Computed values

Formula & Symmetry & Theory & Result \\
\hline
Au4 La3 Sr3 & #38 & r2SCAN & unit cell volume 616.8 Å³; number of formula units Z 2 \\
α-CdIn₂Se₄ & - & PBEsol & unit-cell volume 197.6 Å³; number of atoms in the cell 7; volume per atom 28.22 Å³ \\